LaWN3 (lanthanum tungsten nitride) (space group C2/c) was studied in r2SCAN, where its static permittivity that screens a point charge equals 17.6.